HfTl2MgTe4 (space group I-42m, no. 121) by SCAN → theoretical band gap 1.29 eV
Ni3Cu2Se8 (space group C2/m, no. 12) by r²SCAN+rVV10 → bulk modulus 80 GPa
Mo2Tl3LiO8 (space group P63mc, no. 186) by r²SCAN → static dielectric constant 23.9
KAg2SbS3 (space group P-1) by B3LYP → lattice constant a 7.016 Å, lattice constant b 9.768 Å, lattice constant c 11.305 Å, cell angle α 92.07 degrees, cell angle β 92.43 degrees, cell angle γ 89.57 degrees